First-principles data

Task: estimate the r2SCAN result for Mg2WPt9 (P4/mmm).
Answer: unscreened plasma energy of free electrons 3.40 eV, least unscreened plasma energy over polarisations 2.42 eV, plasmonic quality −ε1/ε2 at 633 nm 0.16, sunlight absorbed by an opaque piece 36 %, daylight through a 10 nm film 13 % and width of hyperbolic range 0.00 eV

Task: estimate the DD-RSH-CAM result for the N_Te defect in kesterite Ag2ZnSnTe4.
Answer: transition level above valence band (0/-1) 0.04 eV and transition level below conduction band (0/-1) 1.04 eV